First-principles data

## ZrTiVN3 [#156]
PET-OMat-S (machine-learned potential) results
volume of the conventional unit cell (Z = 1): 61.14 Å³

## Bi2Sb2SeTe5 [#6]
DFT (LDA) results
conventional cell volume (10 atoms): 314.0 Å³